First-principles data

We ran r²SCAN+rVV10 on Br₂OPu₂Se (No. 26) and found that its spontaneous magnetization is 0.73 T.
When chalcopyrite AgAlS2 (I-42d) is calculated with HSE06+D3, the calculated Eg is 3.29 eV. In experiments on it, the band gap is 3.13 eV (chalcopyrite).
We ran DFT (PBEsol) on AgLuSe₃Sr (No. 63) and found that its electron band mass is 0.63 m_e.
We ran r2SCAN meta-GGA on Ag12Au4Te7Se (R32) and found that its calculated Eg is 0.35 eV.
When Cu₂Eu₂GeSi (No. 187) (on the lattice of Ca2Cu2SiGe) is calculated with HSE06 hybrid DFT (remark: doubtful: it relaxed to a cell whose proportions differ from the given one's by over 8%), the lowest zone-centre optic mode frequency (negative when imaginary) is 77.10 cm^-1.
When ScTi₄Zn₅ (No. 123) is calculated with r2SCAN meta-GGA, the modulus of rigidity is 50.0 GPa, the tensile modulus is 130 GPa, the Poisson's ratio ν is 0.30, the calculated density is 5.86 g cm⁻³, the hydrostatic bulk modulus is 108 GPa and the A^U is 5.3.
When Br₂Cl₂Ir (No. 10) is calculated with HSE06 hybrid DFT, the calculated Eg is 0.39 eV.
When Cu3NbSe2S2 (Cmm2) (at 600 K) is calculated with r2SCAN meta-GGA, the lattice thermal conductivity is 2.4 W/mK, the isotope-pure lattice thermal conductivity (LTC) is 2.4 W/mK, the lattice thermal conductivity including grain-boundary scattering (100 nm grains) is 1.6 W/mK, the thermal diffusivity due to phonons is 1.3 mm²/s, the volumetric heat capacity at constant volume is 1.87 MJ/(m³ K) and the heat-capacity-weighted phonon–phonon linewidth in per cent of frequency is 5.9.
When As₂LaP₃ (No. 11) is calculated with HSE06 + SOC, the Seebeck coefficient along the most conductive principal axis at 600 K without doping is -135 uV/K, the Seebeck coefficient along the most conductive principal axis at 900 K without doping is 145 uV/K, the Seebeck coeff. (intrinsic, 2nd most conductive direction, 600 K) is 173 uV/K and the Seebeck coeff. (intrinsic, 2nd most conductive direction, 900 K) is -117 uV/K.
We ran HSE06 hybrid DFT on a Se substitutional next to a Si vacancy in diamond cubic Si (remark: at or just beyond a band edge in HSE06) and found that its (+2/+1) double donor level above the valence band is -0.01 eV and its (+2/+1) double donor level below the conduction band is 1.15 eV.
When BaO₆PtTe (No. 149) is calculated with r2SCAN meta-GGA, the C11 is 201 GPa, the C12 is 109 GPa, the C13 is 60.1 GPa, the C33 is 122 GPa, the C44 is 36.6 GPa and the C15 is -13.9 GPa.
We ran r²SCAN + SOC on Fe₂NiTi₃ (No. 123) and found that its magnetocrystalline anisotropy coefficient is -0.12 MJ/m³, its magnetocrystalline anisotropy energy is -0.029 meV per magnetic atom and its μ₀M_spin is 0.15 T.
We ran r2SCAN meta-GGA on As₂CV₄ (No. 55) (remark: metallic, and in good metals electrons carry most of the heat) and found that its K/μ is 1.46, its longitudinal wave speed cL is 6.70 km/s, its sound velocity vT (shear mode) is 4.00 km/s, its average elastic wave velocity vm is 4.43 km/s, its Debye temperature is 560 K and its theoretical minimum κL is 1.5 W/mK.
When holes trapped by the film itself in amorphous Si2N2O (mean over sites) is calculated with r2SCAN meta-GGA (remark: the same calculation in HSE06 failed its lab check in oxides; a learned potential made the glass), the (+1/0) donor level above the valence band is -0.09 eV.
When C12H8AgN3O3S (P-1) is calculated with r²SCAN+rVV10, the K/μ is 3.79, the longitudinal wave speed cL is 3.27 km/s, the sound velocity vT (shear mode) is 1.45 km/s, the average elastic wave velocity vm is 1.63 km/s, the Debye temperature is 223 K and the theoretical minimum κL is 0.72 W/mK.
When HfPdAuZn (F-43m) is calculated with r2SCAN meta-GGA, the intraband plasma frequency is 5.81 eV, the root mean square (RMS) electron velocity on the Fermi surface is 6.63 ×10⁵ m/s and the interconnect figure of merit ρλ is 10.1 ×10⁻¹⁶ Ω m².
When CaO₆PtSr₂ (No. 14) is calculated with r2SCAN meta-GGA, the phonon band center is 301 cm^-1, the ΘD from the first moment of the phonon DOS is 578 K, the largest phonon band gap is 65 cm^-1, the vibrational energy at 0 K is 56.0 meV/atom and the heat capacity per unit mass at constant volume and 298 K is 0.402 J g⁻¹ K⁻¹.
We ran r2SCAN meta-GGA on As₂BaIr₂ (No. 15) and found that its size of the As NMR quadrupolar coupling CQ is 54.8 MHz and its highest ν_NQR(As) is 29.7 MHz.
We ran r2SCAN meta-GGA on NbCo (Cmcm) and found that its magnetic moment is 0.00 μ_B/atom.
When amorphous GeSe (atomic ratio Ge:Se = 34:66) is calculated with r²SCAN+rVV10 (remark: a learned potential made the glass; this method failed its lab check; its conductivities tend to be low), the Allen–Feldman thermal conductivity κAF at T = 100 K is 0.140 W/mK, the Allen–Feldman thermal conductivity κAF at T = 150 K is 0.151 W/mK, the Allen–Feldman thermal conductivity κAF at T = 200 K is 0.156 W/mK, the Allen–Feldman thermal conductivity κAF at T = 250 K is 0.159 W/mK, the Allen–Feldman thermal conductivity κAF at T = 400 K is 0.162 W/mK and the Allen–Feldman thermal conductivity κAF at T = 500 K is 0.163 W/mK.
We ran PET-OMAD-S (machine-learned potential) on chalcopyrite As₂CdSn (No. 122) and found that its volume is 28.0 Å³ per atom.
We ran r2SCAN meta-GGA on Mg₇Y (No. 187) and found that its calculated density is 2.21 g cm⁻³, its formation energy with respect to competing phases is 53 meV/atom, its cohesive energy is 2.01 eV/atom and its N(EF) is 0.56 per eV per atom.
We ran DFT (PBEsol) on the (110) face of Nb₂WZr (No. 225) and found that its E_vac − EF is 4.39 eV.
When C₁₂H₁₈O₅ (No. 7) is calculated with r²SCAN+rVV10, the average Bader volume of C is 7.6 Å3, the average Bader volume of H is 6.1 Å3 and the average Bader volume of O is 16.7 Å3.